We ran r²SCAN+D4 on W2O4NCl (space group Pm) and found that its conventional cell volume (8 atoms) is 125.2 Å³.
We ran r2SCAN meta-GGA on LaY2Si2 (space group I4/mmm) and found that its conventional cell volume is 274.5 Å³, its number of atoms in the cell is 10 and its volume per atom is 27.45 Å³.
When B2 ruthenium aluminide is calculated with PW91, the conventional cell volume is 27.14 Å³ and the number of formula units Z is 1.
When CoCrO3 (space group R-3) is calculated with r2SCAN meta-GGA, the conventional cell volume (hexagonal axes, 30 atoms) is 270.3 Å³.
We ran PET-OMat-S (machine-learned potential) on Pd4GeSi3 (space group R3) and found that its conventional cell volume (hexagonal axes, 24 atoms) is 359.7 Å³.
When CaAu2Al (space group Pnma) is calculated with r2SCAN meta-GGA, the conventional cell volume is 327.0 Å³ and the number of atoms in the cell is 16.
We ran PET-MAD-S 1.6 (machine-learned potential) on Ru7Al (space group Fm-3m) and found that its conventional cell volume is 434.9 Å³, its number of atoms in the cell is 32 and its volume per atom is 13.59 Å³.
We ran MS-PBEl on SrMgLa2 (space group Fm-3m) and found that its conventional cell volume is 597.3 Å³ and its number of atoms in the cell is 16.
When BaGeSb (space group P-6m2) is calculated with DFT (PBEsol), the conventional cell volume is 94.97 Å³ and the number of atoms in the cell is 3.
When In3Cu5O4 (space group Pm) is calculated with DFT (PBEsol), the conventional cell volume is 182.8 Å³ and the number of atoms in the cell is 12.
We ran SevenNet-0 (machine-learned potential) on Ti8Ir3Cu5 (space group P4mm) and found that its conventional cell volume (Z = 1) is 237.5 Å³ and its volume per atom is 14.85 Å³.
We ran r2SCAN meta-GGA on CuMnSnS4 (space group Imma) and found that its conventional cell volume is 539.3 Å³ and its number of formula units Z is 4.
We ran PET-OMat-S (machine-learned potential) on testibiopalladite (PdSbTe) and found that its conventional cell volume is 292.3 Å³ and its number of formula units Z is 4.
When Ir8In (space group I4/mmm) is calculated with r2SCAN meta-GGA, the conventional cell volume is 266.6 Å³, the number of atoms in the cell is 18 and the volume per atom is 14.81 Å³.
When SrRuIrO6 (space group P312) is calculated with r2SCAN meta-GGA, the conventional cell volume (9 atoms) is 124.7 Å³.
We ran r2SCAN meta-GGA on Rh5Cu2 (space group Immm) and found that its conventional cell volume is 184.7 Å³ and its number of atoms in the cell is 14.
We ran r2SCAN meta-GGA on Rb2LiGdF6 (space group Fm-3m) and found that its conventional cell volume is 634.4 Å³ and its number of formula units Z is 4.
When MgMoF6 (space group C2/m) is calculated with r²SCAN+U+rVV10, the conventional cell volume (16 atoms) is 199.4 Å³.
When Hf2TaNiSi4 (space group Pmm2) is calculated with DFT (PBEsol), the conventional cell volume is 122.2 Å³ and the number of atoms in the cell is 8.
When CuPt-ordered InGaP2 (space group R3m) is calculated with PET-OMat-S (machine-learned potential), the conventional cell volume (hexagonal axes) is 283.8 Å³, the number of formula units Z is 3 and the volume per atom is 23.65 Å³.
When AgCuV2O4 (space group P-6m2) is calculated with r2SCAN meta-GGA (remark: doubtful), the conventional cell volume is 95.67 Å³ and the number of formula units Z is 1.
We ran DFT (PBEsol) on Ti3Nb3Pd2 (space group R32) and found that its conventional cell volume (hexagonal axes) is 387.5 Å³ and its number of formula units Z is 3.
When HgBa2CuO4 (space group P4/mmm) is calculated with DFT-LDA, the conventional cell volume (8 atoms) is 136.1 Å³.
We ran r2SCAN meta-GGA on InCu (space group P6_3/mmc) and found that its conventional cell volume is 74.45 Å³ and its number of formula units Z is 2.
When IrPd (space group R-3m) is calculated with DFT-LDA, the conventional cell volume (hexagonal axes, Z = 3) is 84.14 Å³ and the volume per atom is 14.02 Å³.
When fluorite-type tin dioxide (space group Fm-3m) is calculated with r2SCAN meta-GGA, the conventional cell volume is 130.8 Å³, the number of atoms in the cell is 12 and the volume per atom is 10.90 Å³.
We ran r2SCAN meta-GGA on SrSnNbN3 (space group P2_1/m) and found that its conventional cell volume (Z = 2) is 208.2 Å³.
We ran r²SCAN+rVV10 on CuGeI3 (space group P6_322) and found that its conventional cell volume is 305.1 Å³, its number of atoms in the cell is 10 and its volume per atom is 30.51 Å³.
We ran PET-OMat-S (machine-learned potential) on Ge2STe (space group Pm) and found that its conventional cell volume (4 atoms) is 106.9 Å³ and its volume per atom is 26.72 Å³.
We ran r2SCAN meta-GGA on CaGeIn4S8 (space group R3m) and found that its conventional cell volume (hexagonal axes) is 1015 Å³ and its number of formula units Z is 3.
We ran r²SCAN+rVV10 on MgCu5 (space group P6/mmm) and found that its conventional cell volume (Z = 1) is 80.84 Å³.
We ran PET-OMat-S+D3(BJ) (machine-learned potential) on Rb3AuGe4 (space group Pmmn) and found that its conventional cell volume is 511.6 Å³, its number of formula units Z is 2 and its volume per atom is 31.97 Å³.